Calculated properties

- TaNbIr6 [P4/mmm], 193Ir Mössbauer spectrum: r2SCAN average isomer shift relative to Ir metal 0.52 mm/s